Simulation summary

FrNa2AsTe4 (space group No. 121) by r2SCAN+D3(BJ) → formation enthalpy -0.63 eV per atom
Pd4AuIn (space group No. 12) by r2SCAN → formation enthalpy -0.35 eV per atom
W2ReS4Se2 (space group No. 8) by HSE06+D3(BJ) (remark: doubtful: it includes the strain energy of another functional's geometry) → formation enthalpy -0.67 eV per atom
ScCoFeGe2 (space group No. 119) by HSE06 → formation enthalpy -0.14 eV per atom
Y2Te5 (space group Cmcm) by r2SCAN+rVV10 → formation enthalpy -1.21 eV per atom
Co2PdNi3 (space group No. 156) by OFR2 (remark: doubtful: it includes the strain energy of another functional's geometry) → formation enthalpy 0.08 eV per atom
tetranickel nitride (space group No. 221) by PBEsol → formation enthalpy 0.04 eV per atom
NiGeF6 (space group No. 148) by HSE06 (remark: doubtful: it includes the strain energy of another functional's geometry) → formation enthalpy -2.54 eV per atom
TaRu4Al3 (space group No. 47) by r2SCAN → formation enthalpy -0.74 eV per atom
Fr2CrBr4 (space group I4/mmm) by r2SCAN+U+rVV10 → formation enthalpy -1.58 eV per atom
La6Ge2AsSe3 (space group No. 12) by r2SCAN+rVV10 → formation enthalpy -1.83 eV per atom
Cs2SiCl6 (space group Fm-3m) by r2SCAN → formation enthalpy -1.79 eV per atom
Ca3MgCdO5 (space group P1) by r2SCAN → formation enthalpy -2.73 eV per atom
BaPd3Bi2 (space group No. 12) by r2SCAN → formation enthalpy -0.57 eV per atom
indium niobate (space group No. 88) by PBEsol → formation enthalpy -2.24 eV per atom
YPd (space group No. 63) by r2SCAN → formation enthalpy -0.92 eV per atom [experiment: YPd (phase not stated): formation enthalpy -190 kJ/mol, or -0.984 eV/atom (298 K, high temperature calorimetry)]
Tl3Al2F9 (space group No. 167) by r2SCAN → formation enthalpy -3.04 eV per atom
Cu6AlTa7O22 (space group R-3) by r2SCAN+U → formation enthalpy -2.54 eV per atom
Au5SbS4 (space group No. 36) by r2SCAN+rVV10 → formation enthalpy 0.03 eV per atom
Y0.25Hf0.75IrGe (space group No. 62), randomly substituted solid solution by r2SCAN → formation enthalpy -0.91 eV per atom
K3Ce2PrS6 (space group No. 12) by r2SCAN+rVV10 → formation enthalpy -2.14 eV per atom
Y5NiRh4 (space group No. 123) by r2SCAN → formation enthalpy -0.76 eV per atom
Mg12Zn11SnSe24 (space group No. 6) by HSEsol → formation enthalpy -1.08 eV per atom
PdGaS3 (space group No. 10) by r2SCAN+rVV10 → formation enthalpy -0.56 eV per atom